Simulation summary

CaAlSiN3 (Cc)
functional: DFT-HSE06
conventional cell volume: 279.8 Å³
number of atoms in the cell: 24

BeHg3S4 (P-43m)
functional: DFT (LDA)
conventional cell volume: 170.8 Å³
number of formula units Z: 1

rhombohedral Pb1 Si9 (R3m, no. 160)
functional: DFT-r2SCAN
conventional cell volume (hexagonal axes): 652.1 Å³
number of atoms in the cell: 30
volume per atom: 21.74 Å³

tetragonal Cl5 Rb3 Zn1 (I4/mcm, no. 140)
functional: DFT-PBEsol
conventional cell volume (36 atoms): 1068 Å³

cubic ZrO2 (Fm-3m)
functional: SCAN
conventional cell volume: 130.4 Å³
number of formula units Z: 4

monoclinic lithium metavanadate
functional: DFT-r2SCAN
conventional cell volume: 464.8 Å³
number of atoms in the cell: 40
volume per atom: 11.62 Å³

orthorhombic Fe1 Ge1 Pb1 (Pbcm, no. 57)
functional: DFT-r2SCAN
conventional cell volume (12 atoms): 227.4 Å³
volume per atom: 18.95 Å³

HgZn2S2Se (R3m)
functional: DFT-PBEsol
conventional cell volume (hexagonal axes): 399.1 Å³
number of atoms in the cell: 18

rhombohedral Bi2 Te4 Zn1 (R-3m, no. 166)
functional: rev-vdW-DF2
conventional cell volume (hexagonal axes, 21 atoms): 659.5 Å³

tetragonal ordered In0.5Ga0.25Al0.25As (P-42m, no. 111)
functional: PET-OMAD-S (machine-learned potential)
conventional cell volume: 203.4 Å³
number of atoms in the cell: 8

monoclinic Cl2 Co2 O3 Te1 (P21/m, no. 11)
functional: r2SCAN+U+rVV10
conventional cell volume (16 atoms): 263.4 Å³

orthorhombic Fe2 Hf3 Si3 (Cmcm, no. 63)
functional: DFT-r2SCAN
conventional cell volume (32 atoms): 492.8 Å³
volume per atom: 15.40 Å³

monoclinic Fe1 Li2 O3 (C2/m, no. 12)
functional: PET-OMat-S (machine-learned potential)
conventional cell volume: 213.6 Å³
number of formula units Z: 4

SnSiP2 (I-42d)
functional: r2SCAN+SOC
conventional cell volume (16 atoms): 347.0 Å³
volume per atom: 21.69 Å³

tetragonal Ir3 Mn1 (P4/mmm, no. 123)
functional: DFT-PBEsol
remark: not the ground state
conventional cell volume: 53.69 Å³
number of atoms in the cell: 4

TaNbNi (P4/nmm)
functional: MACE-MPA-0 (machine-learned potential)
conventional cell volume: 94.29 Å³
number of atoms in the cell: 6